DFT results

monoclinic SbScSe2Te [Cm, no. 8] by HSE06+D3(BJ) => unit cell volume 522.4 Å³, number of atoms in the cell 20
monoclinic Ta2Nb4FeIr [Pm, no. 6] by MACE-MPA-0 (machine-learned potential) => unit cell volume (Z = 1) 135.1 Å³
hexagonal Ca3AsP2 [P-62m, no. 189] by hybrid DFT (HSE06) => unit cell volume 299.3 Å³, number of formula units Z 2, volume per atom 24.94 Å³
orthorhombic LaBiSnS5 [Pnma, no. 62] by r2SCAN+rVV10 => unit cell volume 737.6 Å³, number of formula units Z 4
orthorhombic Ti2NbCo2Al3 [Pmm2, no. 25] by DFT (PBE) => unit cell volume (8 atoms) 117.2 Å³, volume per atom 14.64 Å³
HfPdZnSi2 [I-4m2] by r2SCAN-L => unit cell volume (Z = 2) 153.7 Å³, volume per atom 15.37 Å³
tetragonal YBi2O4Br [P4/mmm, no. 123] by DFT (PBE) => unit cell volume 143.4 Å³, number of formula units Z 1, volume per atom 17.93 Å³
FeMnNi3 [Cmcm] by MACE-MPA-0 (machine-learned potential) (remark: doubtful: it relaxed to a cell whose proportions differ from the given one's by over 8%) => unit cell volume 230.7 Å³, number of formula units Z 4
Mn2CrO6 [P42/mnm] by DFT (r2SCAN) => unit cell volume 166.1 Å³, number of formula units Z 2
TaNb3Co4P4 [Pm] by SevenNet-0 (machine-learned potential) => unit cell volume 154.3 Å³, number of atoms in the cell 12, volume per atom 12.86 Å³
monoclinic ZrTiAg8 [C2/m, no. 12] by hybrid DFT (HSE06) => unit cell volume 356.6 Å³, number of formula units Z 2, volume per atom 17.83 Å³
trigonal CaLaPtCu [P3m1, no. 156] by HSE03+SOC => unit cell volume (4 atoms) 102.7 Å³
Ag2Sn [Fm-3m] by DFT (r2SCAN) => unit cell volume (Z = 4) 271.1 Å³, volume per atom 22.59 Å³
tetragonal YOCl [P4/nmm] by SevenNet-0 (machine-learned potential) => unit cell volume 104.2 Å³, number of atoms in the cell 6
L10 FePt by DFT (PBEsol) => unit cell volume (2 atoms) 26.68 Å³
rhombohedral FePtPdNi [R3m, no. 160] by PET-OMat-S (machine-learned potential) => unit cell volume (hexagonal axes, 12 atoms) 163.6 Å³, volume per atom 13.64 Å³
hexagonal MnCoSSe [P-6m2, no. 187] by DFT (PBE) (remark: doubtful) => unit cell volume (16 atoms) 246.2 Å³, volume per atom 15.39 Å³
tetragonal ScBiAl2O6 [I-42m, no. 121] by SevenNet-0 (machine-learned potential) => unit cell volume 205.6 Å³, number of formula units Z 2
cubic Fe2InGe [Fm-3m, no. 225] by SevenNet-0 (machine-learned potential) (remark: not the ground state) => unit cell volume 231.6 Å³, number of formula units Z 4
MgZrCuAg [F-43m] by PET-OMAD-S (machine-learned potential) => unit cell volume 274.8 Å³, number of atoms in the cell 16, volume per atom 17.17 Å³
CGa4Cl6O [R3m] by rVV10 => unit cell volume (hexagonal axes) 915.9 Å³, number of formula units Z 3
tetragonal Th2Pd2Bi [P4/mbm, no. 127] by r2SCAN+rVV10 => unit cell volume (10 atoms) 243.2 Å³
monoclinic Ti2NbC2 [C2/c, no. 15] by DFT (r2SCAN) => unit cell volume (Z = 4) 250.8 Å³
monoclinic WMoS4 [Cm, no. 8] by PBE+D3(BJ) => unit cell volume 207.3 Å³, number of formula units Z 2